Calculated properties

Task: estimate the LDA result for monoclinic TaVO5 (tantalum vanadium oxide) (No. 6).
Answer: unit-cell volume 83.27 Å³ and number of formula units Z 1